1. As2 O9 Pb2 Ti1 in P21/c: r2SCAN energy above the ground-state hull 0.0 meV per atom, atomization energy per atom 4.82 eV atom⁻¹, crystallographic density Dx 6.62 g/cm3, SOC-corrected formation energy -1.792 eV atom⁻¹